[r2SCAN+rVV10] Rb2SrPaSe4 (P2/m): largest spin moment within a sphere = 0.98 μB
[r²SCAN] Co4 Ti2 Zr3 (No. 12): largest spin moment within a sphere = 0.44 μB
[r²SCAN] Mn1 S5 Sr2 Zr1 (No. 36): largest spin moment within a sphere = 4.02 μB, best other order less best altermagnet = -55 meV per magnetic atom
[r²SCAN] C1 Fe1 Ni2 Sc1 (No. 123): largest spin moment within a sphere = 1.87 μB
[r²SCAN] Ta5VC6 (C2/m): largest spin moment within a sphere = 1.09 μB
[r²SCAN] Ag1 Cr1 S4 Ti1 (No. 10): largest spin moment within a sphere = 2.71 μB
[r²SCAN] W2CrB2 (P4/mbm): largest spin moment within a sphere = 0.60 μB
[r2SCAN+U] SrMnF6 (P-31c): largest spin moment within a sphere = 2.50 μB, mean spin splitting in the top 1 eV of filled states = 0.006 eV, mean spin splitting in the bottom 1 eV of empty states = 0.002 eV, best other order less best altermagnet = 0.0 meV per magnetic atom
[r²SCAN] beta-Cu2P2O7 (C2/m): largest spin moment within a sphere = 0.71 μB
[r2SCAN+rVV10] I6 Pa1 Zr1 (No. 162): largest spin moment within a sphere = 1.28 μB
[r2SCAN+U] Mn8 O21 (No. 2): largest spin moment within a sphere = 2.77 μB
[r2SCAN+U] K2FeO4 (Pnma): largest spin moment within a sphere = 1.42 μB, best other order less best altermagnet = -0.9 meV per magnetic atom
[r²SCAN] B2 Fe7 Y3 (No. 166): largest spin moment within a sphere = 2.64 μB
[r2SCAN+rVV10] Co1 F2 S6 (No. 2): largest spin moment within a sphere = 2.45 μB
[r2SCAN+rVV10] Ba1 Cs2 Pa1 Se4 (No. 10): largest spin moment within a sphere = 0.98 μB
[r²SCAN] F6 Fr2 Tc1 (No. 164): largest spin moment within a sphere = 1.73 μB
[r2SCAN+U] Mg14 O16 Sr1 V1 (No. 47): largest spin moment within a sphere = 2.11 μB
[r2SCAN+rVV10] Ni1 P1 Se3 (No. 148): largest spin moment within a sphere = 1.32 μB
[r²SCAN] Co1 La2 Sn2 (No. 12): largest spin moment within a sphere = 1.73 μB
[r²SCAN] NiZr3S6 (R-3): largest spin moment within a sphere = 0.85 μB
[r²SCAN] Sr2Ru3O10 (P-1): largest spin moment within a sphere = 1.17 μB
[r²SCAN] Sc5Ir (C2/m): largest spin moment within a sphere = 0.46 μB
[r²SCAN] Hf4V2Al3C3 (C2/c): largest spin moment within a sphere = 0.11 μB, mean spin splitting in the top 1 eV of filled states = 0.017 eV, mean spin splitting in the bottom 1 eV of empty states = 0.019 eV, best other order less best altermagnet = 0.3 meV per magnetic atom
[r2SCAN+rVV10] Ca2 Mn1 Te3 (No. 63): largest spin moment within a sphere = 4.24 μB
[r²SCAN] Y5CoZn4 (P4/mmm): largest spin moment within a sphere = 1.56 μB
[r²SCAN] Ag3CmS3 (No. 148): largest spin moment within a sphere = 6.67 μB
[r²SCAN] Cr1 Ga5 La1 (No. 123): largest spin moment within a sphere = 3.00 μB
[r2SCAN+U] YbCoB5O10 (P21/c): largest spin moment within a sphere = 2.61 μB, mean spin splitting in the top 1 eV of filled states = 0.010 eV, mean spin splitting in the bottom 1 eV of empty states = 0.004 eV, best other order less best altermagnet = 0.2 meV per magnetic atom
[r²SCAN] S4 V5 (No. 87): largest spin moment within a sphere = 1.36 μB